{"compound": "Co2BaKBr8", "space_group": "P-1", "method": "r2SCAN+U+rVV10", "nearest-neighbour Co–Br distance [Å]": 2.40, "nearest-neighbour K–Br distance [Å]": 3.16, "nearest-neighbour Ba–Br distance [Å]": 3.26}
{"compound": "YbEuH2Br2", "space_group": "P4mm", "method": "r2SCAN", "nearest-neighbour Yb–H distance [Å]": 2.33, "nearest-neighbour Eu–H distance [Å]": 2.41, "nearest-neighbour Yb–Br distance [Å]": 3.06, "nearest-neighbour Eu–Br distance [Å]": 3.09}
{"compound": "Al2FeMn", "space_group": "P4/mmm", "method": "r2SCAN", "nearest-neighbour Fe–Al distance [Å]": 2.65, "nearest-neighbour Mn–Al distance [Å]": 2.65}
{"compound": "RuMnZrHf", "space_group": "P4mm", "method": "r2SCAN", "nearest-neighbour Hf–Ru distance [Å]": 2.78, "nearest-neighbour Zr–Ru distance [Å]": 2.82, "nearest-neighbour Hf–Mn distance [Å]": 2.85}
{"compound": "C8H6F3IO6S", "space_group": "P-1", "method": "r2SCAN+rVV10", "nearest-neighbour H–O distance [Å]": 0.99, "nearest-neighbour C–H distance [Å]": 1.08, "nearest-neighbour C–O distance [Å]": 1.25, "nearest-neighbour C–F distance [Å]": 1.33, "shortest C–C distance [Å]": 1.38, "nearest-neighbour O–S distance [Å]": 1.45}
{"compound": "ZnIr3Ti2", "space_group": "P4/mmm", "method": "r2SCAN", "nearest-neighbour Ti–Ir distance [Å]": 2.61, "nearest-neighbour Ir–Zn distance [Å]": 2.66}
{"compound": "Sn2Y2Sr2O", "space_group": "I4/mmm", "method": "r2SCAN", "nearest-neighbour Y–O distance [Å]": 2.38, "nearest-neighbour Sr–O distance [Å]": 2.99, "nearest-neighbour Y–Sn distance [Å]": 3.24}
{"compound": "Eu(CO3)F", "space_group": "C2", "method": "r2SCAN", "nearest-neighbour C–O distance [Å]": 1.27, "nearest-neighbour Eu–F distance [Å]": 2.30}
{"compound": "MoScGe", "space_group": "Pnma", "method": "r2SCAN", "nearest-neighbour Mo–Ge distance [Å]": 2.59, "nearest-neighbour Sc–Ge distance [Å]": 2.78}
{"compound": "Na2MgHfO4", "space_group": "P2/m", "method": "r2SCAN", "nearest-neighbour Hf–O distance [Å]": 2.07, "nearest-neighbour Mg–O distance [Å]": 2.14, "nearest-neighbour Na–O distance [Å]": 2.36}
{"compound": "MoW2TaB4", "space_group": "Pmm2", "method": "r2SCAN", "shortest B–B distance [Å]": 1.84, "nearest-neighbour Mo–B distance [Å]": 2.33, "nearest-neighbour W–B distance [Å]": 2.33, "nearest-neighbour Ta–B distance [Å]": 2.35}
{"compound": "CdMg2O3", "space_group": "Cc", "method": "r2SCAN", "nearest-neighbour Mg–O distance [Å]": 1.96, "nearest-neighbour Cd–O distance [Å]": 2.19}
{"compound": "Lu2SiO5", "space_group": "P21/c", "method": "r2SCAN", "nearest-neighbour Si–O distance [Å]": 1.61, "nearest-neighbour Lu–O distance [Å]": 2.17}
{"compound": "C11H15N5O6", "space_group": "P21", "method": "r2SCAN+rVV10", "nearest-neighbour H–O distance [Å]": 0.98, "nearest-neighbour H–N distance [Å]": 1.02, "nearest-neighbour C–H distance [Å]": 1.08, "nearest-neighbour O–N distance [Å]": 1.23, "nearest-neighbour C–N distance [Å]": 1.31, "nearest-neighbour C–O distance [Å]": 1.42}
{"compound": "InS (indium monosulfide)", "space_group": "Pnnm", "method": "r2SCAN", "nearest-neighbour In–S distance [Å]": 2.53}
{"compound": "ZnFeO5P", "space_group": "Cc", "method": "r2SCAN+U", "nearest-neighbour P–O distance [Å]": 1.53, "nearest-neighbour Zn–O distance [Å]": 1.85, "nearest-neighbour Fe–O distance [Å]": 1.88}
{"compound": "TiMnNi2Pt2Al2", "space_group": "P-4m2", "method": "r2SCAN", "nearest-neighbour Pt–Al distance [Å]": 2.59, "nearest-neighbour Ti–Pt distance [Å]": 2.59, "nearest-neighbour Mn–Ni distance [Å]": 2.60, "nearest-neighbour Ni–Al distance [Å]": 2.60}
{"compound": "BaCa2OsO6(O2)", "space_group": "P-1", "method": "r2SCAN", "shortest O–O distance [Å]": 1.50, "nearest-neighbour Os–O distance [Å]": 1.83, "nearest-neighbour Ca–O distance [Å]": 2.25, "nearest-neighbour Ba–O distance [Å]": 2.83}
{"compound": "CuAgKBr5", "space_group": "C2/c", "method": "r2SCAN+rVV10", "nearest-neighbour Cu–Br distance [Å]": 2.36, "nearest-neighbour Ag–Br distance [Å]": 2.58, "nearest-neighbour K–Br distance [Å]": 3.31}
{"compound": "AgCuS (silver copper sulfide)", "space_group": "Cmcm", "method": "r2SCAN", "nearest-neighbour Cu–S distance [Å]": 2.26, "nearest-neighbour Ag–S distance [Å]": 2.45}
{"compound": "AlPt6Ni", "space_group": "Fmmm", "method": "r2SCAN", "nearest-neighbour Ni–Pt distance [Å]": 2.67, "nearest-neighbour Pt–Al distance [Å]": 2.67, "shortest Pt–Pt distance [Å]": 2.70}
{"compound": "thenardite-type silver sulfate", "method": "r2SCAN", "nearest-neighbour S–O distance [Å]": 1.49, "nearest-neighbour Ag–O distance [Å]": 2.36}
{"compound": "RhScLa", "space_group": "P4/nmm", "method": "r2SCAN", "nearest-neighbour La–Rh distance [Å]": 2.60, "nearest-neighbour Sc–Rh distance [Å]": 2.76}
{"compound": "Y2CuP2O", "space_group": "C2/m", "method": "r2SCAN", "nearest-neighbour Y–O distance [Å]": 2.22, "shortest P–P distance [Å]": 2.24, "nearest-neighbour Cu–P distance [Å]": 2.29}